When BiScAl2O6 (P2_1/c, #14) is calculated with SevenNet-0+D3(BJ) (machine-learned potential), the unit cell volume (Z = 2) is 239.6 Å³.